DFT results

Compound; Space group; Method; Remark; Result
CdYLa6; P4mm; r2SCAN meta-GGA; -; magnetic moment 0.00 μB/formula unit
MnTlO3; Pnma; r2SCAN meta-GGA; -; magnetic moment 3.91 μB per formula unit
Mn2Te3; C2/m; r2SCAN+rVV10; -; magnetic moment 8.0 μB per formula unit
Pd4CuO5; P4_2/m; r2SCAN+U; the magnetic order is undecided; magnetic moment 0.98 μB/formula unit
Ta3Ni3K3SiO17; P3m1; r2SCAN meta-GGA; -; total magnetic moment per formula unit 0.00 μB
VSeS; R3m; r2SCAN meta-GGA; the magnetic order is undecided; net magnetic moment 1.11 μB per formula unit
PbCrO4; I41/a; r2SCAN+U; -; net magnetic moment 0.00 μB per formula unit
CsGd2Ru6Si4As2; I4/mmm; r2SCAN meta-GGA; the magnetic order is undecided; net moment per formula unit 14.29 μB